Compound; Symmetry; Case; Method; Result
V₇Cr; #115; -; DFT (r2SCAN); "N(E) within ~0.4 eV of E_F 1.175 states/eV per atom; maximum zone-centre phonon frequency ω_max of the modelled cell 331.1 cm^-1; ΔE_mix vs. Pm-3n Cr and Pm-3n V -0.763 meV per atom"
ordered InAs₀.₅P₀.₅; #115; -; r2SCAN+rVV10 and r2SCAN; "electron Fröhlich parameter α_e 0.076; E_b (electron polaron) 2.7 meV; polaronic electron mass 0.043 m₀; Fröhlich electron-phonon coupling parameter for holes 0.241; hole-polaron binding energy E_b 8.6 meV; effective longitudinal optical phonon frequency 36 meV"
ScGaAu₂O₆; #10; -; DFT (r2SCAN); "lowest ω_opt(Γ) (< 0 if imaginary) 43.03 cm^-1; average ε_∞ 6.141; orientationally averaged refractive index in the long-wavelength limit 2.478"
ordered CaI₁.₅Br₀.₅; #164; -; hybrid DFT (HSE06); calculated electronic band gap 4.81 eV
BaGe2; P4332; -; DFT (PBEsol); E_form -0.55 eV per atom
Ba2Cd2O2TeS; P3m1; -; r2SCAN+rVV10; energy offset between the first and second valence bands 0.00 eV
AgICl; #12; -; r2SCAN+rVV10; "−ε_1/ε_2 at 633 nm 1.5; solar absorptance of an opaque sample 60 %; hyperbolic window width 1.41 eV; ⟨ε_2^inter⟩ (800–2500 nm) 19"
C₁₁H₁₂CuMoN₂O₉P₂; #2; -; r2SCAN+rVV10; mean Bader basin volume V_Bader of O 16.1 Å^3
Rb₃PbCr₂Br₉; #8; -; r2SCAN+U+rVV10; "electron density-of-states effective mass 1.2 m₀; effective DOS N_c (T = 300 K) 3.2e+19 cm^-3; separation between the lowest conduction band and the next one of the same spin 0.71 eV; E_CBM(opposite spin) − E_CBM 1.97 eV; effective mass of holes 1.3 m₀; valence-band density-of-states effective mass 1.7 m₀"
Cu2Ti3O8; C2/m; -; HSE06, on the structure from r2SCAN+U; high-frequency relative permittivity 5.04
SrCu₉Ga₄; #140; -; DFT (r2SCAN); DOS(E_F) 0.42 per eV per atom
LiCa₂PSe; #123; under biaxial strain of -4.5% in the (001) plane; evGW0@r2SCAN; calculated minimum direct band gap 2.834 eV
Cs2BiPuO6; Fm-3m; -; DFT (r2SCAN); "electron density-of-states effective mass 22 m₀; effective DOS N_c (T = 300 K) 2.7e+21 cm^-3; separation between the lowest conduction band and the next one of the same spin 0.00 eV; effective mass of holes 2.6 m₀; valence-band density-of-states effective mass 2.4 m₀; effective density of states at the valence band edge at room temperature 9.2e+19 cm^-3"
Sr₃Se₂S; #164; p-type conduction; HSE06 + spin-orbit coupling; "thermopower at room temperature for a doping level of 1e+18 cm⁻³ 474 μV/K; thermopower at room temperature for a doping level of 1e+19 cm⁻³ 285 μV/K; thermopower at room temperature for a doping level of 1e+20 cm⁻³ 133 μV/K; thermopower at room temperature for a doping level of 1e+21 cm⁻³ 32 μV/K"
YPd5S; P4/mmm; -; DFT (PBEsol); "lowest ω_opt(Γ) (< 0 if imaginary) 92.03 cm^-1; reflectance at 589 nm 54.89 %; refractive index at 589 nm 3.139; k at 589 nm 3.271; refractive index at 193 nm 1.297; k at 193 nm 1.794"
CoGa₂Al₆; #189; -; DFT (r2SCAN); E_form -0.12 eV per atom